1. CuAlTe₂ [Pmc2₁], interstitial H (Hᵢ): r2SCAN, against HSE06's band edges defect's donor level, below the conduction-band bottom 1.31 eV, interstitial hydrogen's acceptor level above the valence-band top 0.39 eV, defect's deepest level, from the nearer band edge 0.39 eV
2. zinc-blende InP [F-43m], interstitial Ag: a hydrogen-like model (on r2SCAN's band mass) (remark: a hydrogen-like estimate) defect's donor level, below the conduction-band bottom 0.01 eV, defect's deepest level, from the nearer band edge 0.01 eV